Formula  Space group  Method  Remark  ΔE_mix vs. C2/m Sc4SbTe4 and C2/m Sc4SbS4 [meV per atom]
Sc4SbTeS3  Cm  LDA  doubtful: it includes the strain energy of another functional's geometry  3.811